Simulation summary

Crystal & Symmetry & Case & Theory & Remark & Photon energy at which absorption reaches 1 per μm [eV] \\
\hline
Sn3TeSe5 & #157 & - & r2SCAN+rVV10 with independent particles and r2SCAN+rVV10's gap, where absorption reaches 1 per μm & by direct transitions alone, 0.49 eV above the indirect gap & 1.14 \\
LiZnN & F-43m & - & r2SCAN with independent particles and rev-vdW-DF2's gap, where absorption reaches 1 per μm & - & 0.70 \\
KCr2F6 & #2 & gap: HSE06, wavelength: 589, thickness: 500 & r2SCAN+U with independent particles and HSE06's gap, where absorption reaches 1 per μm & - & 2.78 \\
ThHfO4 & #15 & - & an independent-particle absorption spectrum (r2SCAN, shifted to HSE06's gap) & by direct transitions alone, 0.13 eV above the indirect gap & 6.59 \\
vacancy-ordered double perovskite Rb2PtBr6 & - & gap: HSE06, wavelength: 589, thickness: 500 & r2SCAN+rVV10 with independent particles and HSE06's gap, where absorption reaches 1 per μm & 0.65 eV above the gap & 2.73 \\
NaCa3SnSb & #31 & gap: G0W0, wavelength: 700, thickness: 500 & r2SCAN with independent particles and G0W0's gap, where absorption reaches 1 per μm & by direct transitions alone, 0.05 eV above the indirect gap & 1.44 \\
Cs2CdI4 & #20 & gap: HSE06, wavelength: 589, thickness: 500 & r2SCAN+rVV10 with independent particles and HSE06's gap, where absorption reaches 1 per μm & - & 4.11 \\
NaCaTaSe2S2 & #62 & - & r2SCAN+rVV10 with independent particles and HSE06's gap, where absorption reaches 1 per μm & by direct transitions alone, 0.11 eV above the indirect gap & 3.27 \\
AuSbO4 & #65 & - & r2SCAN+rVV10 with independent particles and HSE06's gap, where absorption reaches 1 per μm & 0.39 eV above the gap & 3.01 \\
Ca4BiBr5 & #12 & gap: HSE06, wavelength: 589, thickness: 500 & r2SCAN+rVV10 with independent particles and HSE06's gap, where absorption reaches 1 per μm & by direct transitions alone, 0.05 eV above the indirect gap & 1.84 \\
Rb2CuAlSb2 & Pmmn & - & r2SCAN+rVV10 with independent particles and HSE06's gap, where absorption reaches 1 per μm & by direct transitions alone, 0.12 eV above the indirect gap & 0.73 \\
InSnF3 & P21/c & - & r2SCAN with independent particles and HSE06's gap, where absorption reaches 1 per μm & by direct transitions alone, 0.27 eV above the indirect gap & 2.85 \\
LiB3 & #119 & - & r2SCAN with independent particles and r2SCAN's gap, where absorption reaches 1 per μm & by direct transitions alone, 0.15 eV above the indirect gap & 0.99 \\
MnFeO2 & #12 & gap: HSE06, wavelength: 589, thickness: 500 & r2SCAN+U with independent particles and HSE06's gap, where absorption reaches 1 per μm & by direct transitions alone, 1.40 eV above the indirect gap & 3.51 \\
InGeTe3 & #148 & - & an independent-particle absorption spectrum (r2SCAN, shifted to HSE06's gap) & by direct transitions alone, 0.35 eV above the indirect gap & 1.35 \\
K3BP2 & #15 & - & an independent-particle absorption spectrum (r2SCAN+rVV10, shifted to HSE06's gap) & by direct transitions alone, 0.43 eV above the indirect gap & 2.85 \\